Simulation summary

r2SCAN+rVV10 predicts that the 119Sn Mössbauer spectrum of RuSn6Bi2 (P-62m) has a mean isomer shift δ with respect to CaSnO<sub>3</sub> or SnO<sub>2</sub> of 2.57 mm/s.
DFT (r2SCAN) gives the 119Sn Mössbauer spectrum of Sr<sub>2</sub>AuSn<sub>6</sub> (Amm2) a mean isomer shift δ with respect to CaSnO<sub>3</sub> or SnO<sub>2</sub> of 2.21 mm/s.
DFT (r2SCAN) gives the 119Sn Mössbauer spectrum of Ca<sub>3</sub>AuSn<sub>3</sub> (C2/m) a mean isomer shift δ with respect to CaSnO<sub>3</sub> or SnO<sub>2</sub> of 1.93 mm/s.
DFT (r2SCAN) gives the 119Sn Mössbauer spectrum of Ti<sub>4</sub>NbNi<sub>5</sub>Sn<sub>5</sub> (R3m) a mean isomer shift δ with respect to CaSnO<sub>3</sub> or SnO<sub>2</sub> of 1.49 mm/s.
r2SCAN+rVV10 predicts that the 119Sn Mössbauer spectrum of Sn<sub>4</sub>SbAsTe<sub>2</sub> (P2/m) has a mean isomer shift δ with respect to CaSnO<sub>3</sub> or SnO<sub>2</sub> of 2.91 mm/s.
DFT (r2SCAN) predicts that the 119Sn Mössbauer spectrum of Ti2Pt2SnGe (Pm) has a mean isomer shift δ with respect to CaSnO<sub>3</sub> or SnO<sub>2</sub> of 1.46 mm/s.
DFT (r2SCAN) predicts that the 119Sn Mössbauer spectrum of Y<sub>3</sub>FeSn<sub>3</sub> (C2/m) has a mean isomer shift δ with respect to CaSnO<sub>3</sub> or SnO<sub>2</sub> of 1.80 mm/s.
DFT (r2SCAN) predicts that the 119Sn Mössbauer spectrum of Ti<sub>2</sub>Ni<sub>3</sub>Sn<sub>2</sub> (R3m) has a mean isomer shift δ with respect to CaSnO<sub>3</sub> or SnO<sub>2</sub> of 1.36 mm/s.
DFT (r2SCAN) predicts that the 119Sn Mössbauer spectrum of Sr<sub>2</sub>Rh<sub>3</sub>AuSn<sub>4</sub> (P-4m2) has a mean isomer shift δ with respect to CaSnO<sub>3</sub> or SnO<sub>2</sub> of 1.76 mm/s.
DFT (r2SCAN) predicts that the 119Sn Mössbauer spectrum of Y<sub>2</sub>Ni<sub>2</sub>Sn<sub>3</sub> (Cmcm) has a mean isomer shift δ with respect to CaSnO<sub>3</sub> or SnO<sub>2</sub> of 1.81 mm/s.
DFT (r2SCAN) gives the 119Sn Mössbauer spectrum of Ca<sub>2</sub>MgAu<sub>4</sub>Sn<sub>3</sub> (P-4m2) a mean isomer shift δ with respect to CaSnO<sub>3</sub> or SnO<sub>2</sub> of 1.79 mm/s.
DFT (r2SCAN) gives the 119Sn Mössbauer spectrum of Y<sub>6</sub>Al<sub>2</sub>Sn (Immm) a mean isomer shift δ with respect to CaSnO<sub>3</sub> or SnO<sub>2</sub> of 1.78 mm/s.
DFT (r2SCAN) gives the 119Sn Mössbauer spectrum of Sc<sub>3</sub>TiSn<sub>2</sub>C<sub>2</sub> (P3m1) a mean isomer shift δ with respect to CaSnO<sub>3</sub> or SnO<sub>2</sub> of 2.18 mm/s.
DFT (r2SCAN) gives the 119Sn Mössbauer spectrum of Sr<sub>2</sub>PdPtSn<sub>4</sub> (Amm2) a mean isomer shift δ with respect to CaSnO<sub>3</sub> or SnO<sub>2</sub> of 2.10 mm/s.
DFT (r2SCAN) gives the 119Sn Mössbauer spectrum of Mg<sub>4</sub>Pd<sub>5</sub>Sn<sub>6</sub> (R3m) a mean isomer shift δ with respect to CaSnO<sub>3</sub> or SnO<sub>2</sub> of 1.91 mm/s.